First-principles data

Mg3Zn5S8 (magnesium zinc sulfide) [P3m1, No. 156], neutral vacancy on the zinc sublattice (VZn) (site 3 of 5), 48-atom cell, chemical potentials of the pure elements by PBEsol → defect formation energy 4.39 eV
NdEuCuS3 (neodymium europium copper sulfide) [Pnma, No. 62] by r2SCAN → elastic constant (C11) 128 GPa, elastic constant (C12) 34.7 GPa, elastic constant (C13) 54.3 GPa, elastic constant (C22) 134 GPa, elastic constant (C23) 48.5 GPa, elastic constant (C33) 110 GPa
Ba2Nb2O7 (barium niobium oxide) [Cmc2_1, No. 36], interstitial oxygen (O_i) by DD-RSH-CAM → transition level above valence band (+1/0) 2.47 eV, transition level below conduction band (+1/0) 2.98 eV, transition level above valence band (0/-2) 2.98 eV, transition level below conduction band (0/-2) 2.47 eV
BaSr2MoN4 (barium strontium molybdenum nitride) [Pmn2_1, No. 31] by r2SCAN → electron Frohlich coupling 2.02, electron polaron binding 102 meV, electron polaron mass 1.5 m_e, hole Frohlich coupling 3.35, hole polaron binding 173 meV, hole polaron mass 6.4 m_e
CaLaIr4Si4 (calcium lanthanum iridium silicide) [P4/mmm, No. 123] by r2SCAN → states at the Fermi level per eV per atom of its element (Ca 3d) 0.29, states at the Fermi level per eV per atom of its element (La 5d) 0.66, states at the Fermi level per eV per atom of its element (La 4f) 0.073, states at the Fermi level per eV per atom of its element (Ir 5d) 0.22, states at the Fermi level per eV per atom of its element (Si 3p) 0.17
Ca2MgBi2 intermetallic [Cmc2_1, No. 36] by HSE06 with spin–orbit coupling → undoped Seebeck coefficient (900 K) -21 μV/K
Fr2RuF6 (francium ruthenium fluoride) [P-3m1, No. 164] by r2SCAN → mean Bader charge (Fr) 0.96 e, mean Bader charge (Ru) 2.19 e, mean Bader charge (F) -0.68 e
Ag2 Ge1 Hg1 S4 [I-42m, No. 121], vacancy on the sulfur sublattice (VS) by r2SCAN with HSE06 band edges → emission width at 300 K (hole capture at charge +1) 0.38 eV
TiRh4Zn2Al intermetallic [P4/mmm, No. 123] by r2SCAN → resistivity rise at 300 K 0.37 % per K, resistivity at 77 K 0.87 μΩ cm, resistivity of 8nm wire along best of three axes at 300 K 14 μΩ cm, current weighted mean free path at 300 K 34 nm, Drude lifetime at 300 K 46 fs, electronic thermal conductivity by Wiedemann Franz at 300 K 110 W/(m K)
interface of In0.5Ga0.5As0.75P0.25 with Cd0.875Zn0.125S on a (110) MgS0.625Se0.375 substrate by HSE06 with spin–orbit coupling (remark: this method failed a lab check: barrier for electrons) → electron barrier from the first layer into the second -0.193 eV
Cd1 Cu1 Ge2 O6 [C2/c, No. 15] by r2SCAN+U → energy above hull 37 meV/atom, density 5.40 g/cm³
Mg1 Pt2 Rh1 Y3 Zn2 [Amm2, No. 38] by r2SCAN → electrons per atom (filled shells, Zn 3d) 10, band centre from the Fermi level (filled shells, Zn 3d) -7.24 eV
Sr4Au6AlGa [Fmm2] by r2SCAN → energy of formation -0.75 eV/atom
Mg3Al2Si3O12 [Ia-3d], P on Si's site, in the growth that favours it most by r2SCAN with HSE06 band edges → formation energy with Fermi level at valence band top (charge +1) -3.62 eV, formation energy with Fermi level at valence band top (charge 0) 2.16 eV, formation energy with Fermi level at valence band top (charge -1) 8.41 eV
CuGa2RhS5 (copper gallium rhodium sulfide) [Pm, No. 6] by r2SCAN+rVV10 → energy of formation -0.72 eV/atom
Ba3InSi (barium indium silicide) [C2/m, No. 12] by r2SCAN → states at the Fermi level per eV per atom of its element (Ba 5d) 0.43, states at the Fermi level per eV per atom of its element (In 5s) 0.028, states at the Fermi level per eV per atom of its element (In 5p) 0.80, states at the Fermi level per eV per atom of its element (Si 3p) 0.21
Pr2BiN (praseodymium bismuth nitride) [P4/nmm, No. 129] by r2SCAN with spin–orbit coupling (remark: The undoped crystal's own electrons and holes change the coefficient by 10 μV/K or more up to 10²⁰ per cm³ at 300 K, up to 10²¹ at 600 K and up to 10²¹ at 900 K, and the second set's often at heavier doping and lower temperature too. Those values, of which some even have their sign reversed, hang on the overlap, and on giving electrons and holes the same relaxation time. r2SCAN can close a real gap. In the DFT code and without spin-orbit coupling, HSE06 gives these bands no gap) → undoped conductivity over relaxation time (a, 300 K) 27 ×10¹⁸ per Ω m s, undoped conductivity over relaxation time (a, 600 K) 28 ×10¹⁸ per Ω m s, undoped conductivity over relaxation time (a, 900 K) 33 ×10¹⁸ per Ω m s, undoped conductivity over relaxation time (c, 300 K) 26 ×10¹⁸ per Ω m s, undoped conductivity over relaxation time (c, 600 K) 30 ×10¹⁸ per Ω m s, undoped conductivity over relaxation time (c, 900 K) 35 ×10¹⁸ per Ω m s
CaPo [P63/mmc] by HSE06 → computed band gap 2.12 eV
Mg3 N2 O2 V1 [R-3m, No. 166] by r2SCAN → least plasma energy over polarisations 0.02 eV, ratio of the second-greatest to the greatest of the three principal plasma energies 1, share of sunlight that a flat surface absorbs 72 %, transmittance of daylight through a film 200 nm thick 17 %, plasmonic quality −ε1/ε2 at 555 nm 0.00, reflectance at 555 nm 18 %
Mg6Ni3Fe2O12 (magnesium nickel iron oxide) [C2, No. 5] by r2SCAN+U → largest atomic moment 4.01 μB, magnetisation 0.42 T, lead of parallel spins over the best other order -55 meV per magnetic atom
Cu4ZrS4 (copper zirconium sulfide) [I-42m, No. 121] by r2SCAN → refractive indices for light polarised (across c) 2.862, refractive indices for light polarised (along c) 2.815
Cd4 S2 Se1 Te1 [I-42m, No. 121] by r2SCAN with spin–orbit coupling (remark: The undoped crystal's own electrons and holes change the coefficient by 10 μV/K or more up to 10¹⁸ per cm³ at 900 K, and the second set's often at heavier doping and lower temperature too. Those values hang on the gap, and on giving electrons and holes the same relaxation time. r2SCAN usually makes a gap too narrow. HSE06 gives these bands a gap of 1.44 eV) → undoped Seebeck coefficient (600 K) -629 μV/K, undoped Seebeck coefficient (900 K) -420 μV/K
Ca2In5Bi intermetallic [Pbam, No. 55] by r2SCAN → interband ε2 (3 eV) 6.2, interband ε2 (5 eV) 4.4
Co8IrS8 (cobalt iridium sulfide) [Fm-3m, No. 225] by r2SCAN → net moment 0.00 μB/atom